Computed values

crystal & symmetry & case & functional & remark & result \\
\hline
CaNi$_{2}$Cd & R-3m, rhombohedral & - & PBEsol & - & lowest optical-branch frequency at the BZ center (negative for an imaginary mode) 77.18 cm⁻¹ \\
MgCo$_{6}$P$_{4}$ & P-6m2, hexagonal & Co_Mg–Mg_Co double antisite, charge: 0 & r2SCAN & - & formation energy of a close antisite pair 2.59 eV \\
Sc$_{2}$MgN & P6$_{3}$/mmc, hexagonal & - & r2SCAN & - & ΔE$_{f}$ -1.07 eV per atom \\
SiB$_{24}$C & P-4n2, tetragonal & - & r2SCAN & - & mass density 2.54 g/cc; energy relative to the most stable decomposition products 0 meV atom⁻¹; cohesion energy 6.23 eV per atom \\
Rb$_{2}$KRhF$_{6}$ & Fm-3m, cubic & - & r2SCAN & - & per-atom electron population of the occupied Rb(4p) states 6.0; VBM-referenced center of mass of the occupied Rb 4p partial DOS -9.98 eV; per-atom electron population of the occupied K(3p) states 6.0; VBM-referenced center of mass of the occupied K 3p partial DOS -11.93 eV; per-atom electron population of the occupied Rh(4d) states 7.1; VBM-referenced center of mass of the occupied Rh 4d partial DOS -1.79 eV \\
Ti$_{5}$Sn$_{3}$As & P6$_{3}$/mcm, hexagonal & - & r2SCAN & - & imaginary part of the interband dielectric function at 3 eV 16; imaginary part of the interband dielectric function at 5 eV 12 \\
Pb$_{7}$PoBr$_{12}$ & R-3, rhombohedral & - & r2SCAN+rVV10 & - & mean atomic volume 38.6 Å³/atom \\
ordered InSe$_{0.5}$S$_{0.5}$ & P-3m1, trigonal & neutral $\mathrm{V_{In}}$ center (next to 1 In and 3 Se), 32-atom supercell, elemental reference states & rev-vdW-DF2 & doubtful: the cell isn't fully relaxed & ΔE$_{f}$ 2.69 eV \\
Ti$_{4}$PAsBiSb & P2/m, monoclinic & - & HSE06 & - & ΔE$_{f}$ -0.74 eV per atom \\
Ga$_{3}$PAs$_{2}$ & I-4m2, tetragonal & - & PBEsol & - & lowest optical-branch frequency at the BZ center (negative for an imaginary mode) 71.88 cm⁻¹; average κ$_{L}$ at 300 K 30.77 W/(m K); κ$_{ph}$(300 K) perpendicular to the c axis 33.54 W/(m K); average lattice thermal conductivity of the isotopically pure crystal at 300 K 31.35 W/(m K) \\
YbRhIn$_{4}$ & Pmma, orthorhombic & - & r2SCAN & - & second-order elastic constant C$_{44}$ 46.3 GPa; second-order elastic constant C$_{55}$ 40.5 GPa; second-order elastic constant C$_{66}$ 47.9 GPa \\
MnHf$_{2}$TaN$_{5}$ & Cmcm, orthorhombic & - & r2SCAN & - & mass density 10.90 g/cc; energy relative to the most stable decomposition products 129 meV atom⁻¹; cohesion energy 6.64 eV per atom; density of states at the Fermi level 0.28 per eV per atom \\